DFT results

formula	space group	functional	remark	net magnetic moment [μB/formula unit]
TiNbO4	P-4m2, tetragonal	r²SCAN	another spin order may be lower	1.00